Simulation summary

[r2SCAN] Cr2MoRh9 (P-3m1): cell volume V (12 atoms) = 164.8 Å³, volume per atom = 13.73 Å³
[r²SCAN+D3(BJ)] AgCuSi (F-43m): conventional cell volume = 189.3 Å³, number of atoms in the cell = 12
[r2SCAN] Sc6Ag2Ga3Sn (I4mm, #107): cell volume = 474.6 Å³, number of formula units Z = 2
[HSE06] Li11CuMo6O24 (P1, #1): volume of the conventional unit cell = 575.4 Å³, number of formula units Z = 1
[PBEsol] Mg2CdZnO4 (P4mm, #99): unit cell volume (8 atoms) = 84.77 Å³, volume per atom = 10.60 Å³
[r²SCANh] CeNiC2 (Amm2, #38): volume of the unit cell = 107.4 Å³, number of atoms in the cell = 8
[WC] Na3SF (Pm-3m): volume of the conventional unit cell (Z = 1) = 85.83 Å³, volume per atom = 17.17 Å³
[r²SCAN+rVV10] tellurantimony (Sb2Te3): cell volume (hexagonal axes) = 492.6 Å³, number of formula units Z = 3, volume per atom = 32.84 Å³
[r²SCAN+rVV10] K3LiSi4 (P213): volume of the unit cell (64 atoms) = 1853 Å³
[PET-MAD-S 1.6 (machine-learned potential)] GaScAl2N4 (R-3m, #166): conventional cell volume (hexagonal axes) = 222.0 Å³, number of formula units Z = 3, volume per atom = 9.248 Å³
[MACE-MPA-0 (machine-learned potential)] AgTaO3 (Cmcm) (remark: doubtful: it relaxed to a cell whose proportions differ from the given one's by over 8%): volume of the conventional unit cell (Z = 4) = 367.5 Å³
[HSE06] SrLaF5 (P4/mmm, #123): unit cell volume = 101.9 Å³, number of formula units Z = 1
[PBE] Ruddlesden-Popper Sr3Fe2O6 (I4/mmm, #139): unit cell volume (Z = 2) = 306.8 Å³
[r2SCAN] LiBr·H2O (Cmcm): unit cell volume = 507.2 Å³, number of atoms in the cell = 40
[PET-MAD-S 1.6 (machine-learned potential)] Pb2Hg2SeS3 (P3m1, #156): unit cell volume (16 atoms) = 443.3 Å³
[SG4] ZrNbCSi (P-3m1): unit cell volume (8 atoms) = 117.0 Å³